## Ra4AsP3H4 (R3m)
PET-MAD-S 1.6 (machine-learned potential) results
cell volume V (hexagonal axes): 958.8 Å³
number of formula units Z: 3
volume per atom: 26.63 Å³

## BiZr2F11 (Pba2)
BEEF-vdW results
volume of the unit cell: 440.7 Å³
number of formula units Z: 2
volume per atom: 15.74 Å³

## Ti4C3 (Cmmm)
PBEsol results
unit cell volume: 157.3 Å³
number of atoms in the cell: 14

## Cu2In2TeS3 (C2)
r2SCAN results
conventional cell volume: 371.4 Å³
number of formula units Z: 2

## Fe4Co (R-3m)
PBE results
cell volume (hexagonal axes, Z = 3): 173.3 Å³
volume per atom: 11.55 Å³

## VNb5N6 (P-6m2)
PBE results
cell volume V (Z = 1): 124.7 Å³

## ScNi2Ge3 (I4/mmm)
r2SCAN results
unit cell volume (24 atoms): 371.3 Å³
volume per atom: 15.47 Å³

## SiO2 (P6222)
Vashishta (force field) results
volume of the unit cell (9 atoms): 119.9 Å³

## SnGeO3 (R-3)
r2SCAN results
conventional cell volume (hexagonal axes, 30 atoms): 463.2 Å³

## WMoO6 (P4/mmm)
PET-MAD-S 1.6 (machine-learned potential) results
unit cell volume (8 atoms): 109.2 Å³

## LuCu4 (I4/m)
BEEF-vdW results
volume of the conventional unit cell (10 atoms): 152.1 Å³

## Ta2PtCoCu2Al2 (P-4m2)
PBEsol results
conventional cell volume (8 atoms): 111.6 Å³
volume per atom: 13.95 Å³

## Zn4SeS3 (Cm)
Stillinger-Weber (force field) results
volume of the unit cell: 329.7 Å³
number of formula units Z: 2

## Cs5CuSb2 (R-3m)
PBEsol results
conventional cell volume (hexagonal axes, 24 atoms): 1016 Å³

## Au2Tl2I3Br5 (P1)
r2SCAN+rVV10 results
unit cell volume: 416.1 Å³
number of formula units Z: 1
volume per atom: 34.67 Å³

## TiV2NbO8 (C222)
PBEsol results
unit cell volume: 274.5 Å³
number of formula units Z: 2

## ZnS (P3m1)
Stillinger-Weber (force field) results
cell volume V: 395.0 Å³
number of atoms in the cell: 20
volume per atom: 19.75 Å³

## ScCu2InS4 (I-4)
MACE-MPA-0 (machine-learned potential) results
unit cell volume: 346.5 Å³
number of atoms in the cell: 16

## RhCuAl2 (P4/mmm)
PET-OMat-S (machine-learned potential) results
cell volume V: 53.79 Å³
number of atoms in the cell: 4

## MgYAuGa (F-43m)
PET-MAD-S 1.6 (machine-learned potential) results
cell volume V: 328.2 Å³
number of atoms in the cell: 16
volume per atom: 20.51 Å³

## Ti3SnO8 (R-3)
PBE results
unit cell volume (hexagonal axes, Z = 3): 367.1 Å³

## K3LaNp2Te6 (C2/m)
r2SCAN+rVV10 results
unit cell volume: 896.2 Å³
number of formula units Z: 2

## Mg2ZnSiO5 (Cmme)
rigid-ion Morse (force field) results
cell volume V (36 atoms): 381.5 Å³

## CsLuRuH6 (F-43m)
PBEsol results
unit cell volume: 434.7 Å³
number of atoms in the cell: 36